DFT results

* ZrSiSe (001) (P4/nmm)/MgAl<sub>2</sub>O<sub>4</sub> (100) (Fd-3m): r²SCAN+rVV10 interface dipole potential -0.12 eV